Simulation summary

PF5 (#85) was studied in rev-vdW-DF2, where its mean electron effective mass equals 0.90 electron masses.
Within r2SCAN+rVV10, C32H24N6O2 (#2) is found to have a mean electron effective mass of 4.70 electron masses.
Within HSE06+D3(BJ), ZrGeS3Se (Cmc21) is found to have a mean electron effective mass of 0.56 electron masses.
Within DFT-LDA, ordered Ba0.5Ca0.5Mg2As2 (#67) is found to have a mean electron effective mass of 0.26 electron masses.